1. KNa4CuO2Se (space group P4/mmm), -3% uniaxial strain along [001]: LDA strain energy Es 6.393 meV/atom, uniaxial stress σ (positive in tension) -3.639 GPa
2. Al2GeS (space group I-42d, tetragonal): r²SCAN + SOC intrinsic conductivity per unit relaxation time (σ/τ) at T = 900 K 0.0016 ×10¹⁸ per Ω m s
3. CdLi2S4Sn (space group Pmn21, orthorhombic): r²SCAN electron density-of-states effective mass 0.30 m_0, CB effective density of states at room temperature 4.1e+18 cm^-3, splitting between the lowest and second-lowest conduction bands 0.51 eV, hole effective mass 1.7 m_0, valence-band density-of-states effective mass 2.2 m_0, VB effective density of states at room temperature 7.9e+19 cm^-3
4. BCoTa (space group Pnma, orthorhombic): r²SCAN site-projected magnetic moment of Co 0.37 μ_B
5. Mg2SnSiP4 (space group I-4): r²SCAN percent change in lattice parameter a per 1% change in volume 0.30, relative change in cell parameter c (%) for a relative volume change of 1% 0.40
6. Ag8Ca3In (space group R3m, rhombohedral): r²SCAN EFG Vzz (In) 1.53 ×10²¹ V/m², EFG asymmetry parameter η at the In site 0.00, magnitude of CQ(In) 28.6 MHz, max. NQR freq. (In) 4.77 MHz
7. Ca4SSe3 (space group P2/c, monoclinic): r²SCAN+rVV10 EFG Vzz (S) -0.26 ×10²¹ V/m², EFG asymmetry parameter η at the S site 0.72, magnitude of CQ(S) 0.440 MHz, max. NQR freq. (S) 0.238 MHz
8. B5O12Yb3 (space group Pmna, orthorhombic): r²SCAN formation energy relative to the convex hull 0.0 meV/atom, cohesive energy 6.55 eV/atom, theoretical density 6.97 g/cm3, energy of formation including the spin-orbit interaction -3.017 eV/atom